1. monoclinic PdAgGa3 intermetallic in C2/m, #12: DFT (r2SCAN) electrons per atom (filled shells, Pd 4d) 9.3, band centre from the Fermi level (filled shells, Pd 4d) -3.92 eV, electrons per atom (filled shells, Ag 4d) 9.8, band centre from the Fermi level (filled shells, Ag 4d) -5.29 eV, electrons per atom (filled shells, Ga 4s) 1.1, band centre from the Fermi level (filled shells, Ga 4s) -6.70 eV
2. cubic MnCoRhAl intermetallic in F-43m, #216: DFT (r2SCAN) electrons per atom (filled shells, Al 3p) 2.5, band centre from the Fermi level (filled shells, Al 3p) -3.77 eV
3. orthorhombic cesium europium chloride (Cs2EuCl5) in Pnma, #62: r2SCAN+rVV10 electrons per atom (filled shells, Cs 5p) 6.0, band centre from the valence band top (filled shells, Cs 5p) -6.13 eV, electrons per atom (filled shells, Eu 5d) 1.8, electrons per atom (filled shells, Eu 4f) 6.3, band centre from the valence band top (filled shells, Eu 4f) -1.03 eV, electrons per atom (filled shells, Cl 3p) 5.5
4. monoclinic rubidium protactinium plutonium telluride (Rb2Pa2PuTe6) in C2/m, #12: r2SCAN+rVV10 electrons per atom (filled shells, Rb 4p) 6.0, band centre from the Fermi level (filled shells, Rb 4p) -12.51 eV, electrons per atom (filled shells, Pa 6d) 2.4, electrons per atom (filled shells, Pa 5f) 1.8, band centre from the Fermi level (filled shells, Pa 5f) -1.11 eV, electrons per atom (filled shells, Pu 6d) 1.8
5. monoclinic Ag2ZnGa6 intermetallic in C2/m, #12: DFT (r2SCAN) electrons per atom (filled shells, Ag 4d) 9.8, band centre from the Fermi level (filled shells, Ag 4d) -5.28 eV, electrons per atom (filled shells, Zn 3d) 10, band centre from the Fermi level (filled shells, Zn 3d) -7.89 eV, electrons per atom (filled shells, Ga 4s) 1.2, band centre from the Fermi level (filled shells, Ga 4s) -5.83 eV
6. YRh2Ir in R-3m: DFT (r2SCAN) electrons per atom (filled shells, Y 4d) 2.0, band centre from the Fermi level (filled shells, Y 4d) -2.54 eV, electrons per atom (filled shells, Rh 4d) 8.2, band centre from the Fermi level (filled shells, Rh 4d) -2.77 eV, electrons per atom (filled shells, Ir 5d) 8.0, band centre from the Fermi level (filled shells, Ir 5d) -2.76 eV
7. rhombohedral rubidium platinum oxide (Rb3Pt2O6) in R-3, #148: DFT (r2SCAN) electrons per atom (filled shells, Rb 4p) 6.0, band centre from the Fermi level (filled shells, Rb 4p) -10.44 eV, electrons per atom (filled shells, Pt 5d) 7.5, band centre from the Fermi level (filled shells, Pt 5d) -4.09 eV, electrons per atom (filled shells, O 2p) 4.9, band centre from the Fermi level (filled shells, O 2p) -3.20 eV
8. orthorhombic Y3Ga3Al2 intermetallic in Cmcm, #63: DFT (r2SCAN) electrons per atom (filled shells, Y 4d) 2.1, band centre from the Fermi level (filled shells, Y 4d) -1.96 eV, electrons per atom (filled shells, Ga 4s) 1.1, band centre from the Fermi level (filled shells, Ga 4s) -6.75 eV, electrons per atom (filled shells, Ga 4p) 2.4, band centre from the Fermi level (filled shells, Ga 4p) -2.63 eV